First-principles data

| Crystal | Space group | System | experimental value | Functional | Result |
|---|---|---|---|---|---|
| Co3Cu3H2 | P-3m1 | - | - | r²SCAN | formation energy from the elements 0.09 eV/atom |
| Hf4N | Cmmm | - | - | LDA | formation energy from the elements -0.90 eV/atom |
| CuAlSnSe4 | I-4 | V_Se defect, in the growth that favours it most | - | r2SCAN+rVV10 with HSE06 band edges | defect formation energy at mid-gap 1.77 eV |
| C4H16N2O10 | P-1 | - | - | r2SCAN+rVV10 | C 2p orbital occupancy per atom 2.3; band center ε_2p − E_VBM of occupied C states -5.74 eV; H 1s orbital occupancy per atom 0.4; band center ε_1s − E_VBM of occupied H states -6.61 eV; O 2p orbital occupancy per atom 4.6; band center ε_2p − E_VBM of occupied O states -3.70 eV |
| La4C7 | P2_1/c | - | - | r²SCAN | La 5d orbital occupancy per atom 1.7; band center ε_5d − E_VBM of occupied La states -2.58 eV; La 4f orbital occupancy per atom 0.2; band center ε_4f − E_VBM of occupied La states -1.50 eV; C 2p orbital occupancy per atom 3.2; band center ε_2p − E_VBM of occupied C states -3.76 eV |
| Bi2Ge2Se5 | P-3m1 | - | - | r2SCAN+rVV10 | energy above the convex hull 41 meV atom⁻¹; energy of cohesion 3.28 eV/atom; theoretical density 6.83 g cm⁻³; formation energy per atom including spin-orbit coupling -0.254 eV/atom |
| Cu2CdSiS4 | C2/m | - | Cu2CdSiS4 (wurtz-stannite, Pmn21): band gap = 2.45 eV (300 K, indirect) | r2SCAN+rVV10 | calculated band gap 1.22 eV |
| Sn3PtS7Te | R3m | +3% uniaxial strain along [0001] | - | LC-ωPBE | calculated minimum direct band gap 5.588 eV |
| PrRu2Ge2 | I4/mmm | - | - | r²SCAN | ħω_p (intraband, unscreened) 4.42 eV; lowest principal unscreened plasma frequency 3.63 eV; lowest plasmon frequency 15.17 eV; solar absorptance at zero transmittance 50 %; T_vis of a 10 nm film 30 %; energy width ΔE of the hyperbolic window 0.00 eV |
| Sr2LuWO6 | C2/m | +6.75% shear strain between [100] and [010] | - | PET-OMAD-S (machine-learned potential) | lowest ω_opt(Γ) (< 0 if imaginary) 76.07 cm-1 |
| G-phase Ti6Co16Si7 | - | - | - | r²SCAN | vibrational Helmholtz energy A_vib at 50 K 48 meV atom⁻¹; vibrational Helmholtz energy A_vib at 100 K 46 meV atom⁻¹; vibrational Helmholtz energy A_vib at 200 K 36 meV atom⁻¹; vibrational Helmholtz energy A_vib at 298 K 16 meV atom⁻¹; vibrational Helmholtz energy A_vib at 600 K -84 meV atom⁻¹; vibrational Helmholtz energy A_vib at 1000 K -275 meV atom⁻¹ |
| HfPt2Zn | Pmmn | - | - | r²SCAN | theoretical density 16.49 g cm⁻³; decomposition energy ΔE_d (compound minus competing phases) -44 meV atom⁻¹; energy of cohesion 5.79 eV/atom; D(E_F) 0.30 per eV per atom |